Simulation summary

Within HSE06 + SOC, the InP–In0.75Ga0.25As0.5625P0.4375 heterointerface grown on InP(001) is found to have a ΔEc (In0.75Ga0.25As0.5625P0.4375 relative to InP) of -0.214 eV, a ΔEv (InP relative to In0.75Ga0.25As0.5625P0.4375) of -0.277 eV, a calculated bandgap of InP of 1.384 eV and a calculated bandgap of In0.75Ga0.25As0.5625P0.4375 of 0.894 eV.
OsTc (space group #187) was studied in r2SCAN, where its Vzz at the Tc nucleus equals -4.14 ×10²¹ V/m², its EFG asymmetry parameter η at the Tc site equals 0.00, its abs(CQ) for Tc equals 12.9 MHz and its highest ν_NQR(Tc) equals 2.15 MHz.
Within HSE06, LaCu3Fe4O12 (space group Im-3) is found to have a calculated band gap of 2.13 eV.
Mn2Cr (space group #164) was studied in r2SCAN, where its per-atom electron population of the occupied Cr(3d) states equals 5.0, its normalized first moment of the occupied Cr 3d projected density of states about EF equals -2.49 eV, its per-atom electron population of the occupied Mn(3d) states equals 5.6 and its normalized first moment of the occupied Mn 3d projected density of states about EF equals -3.49 eV.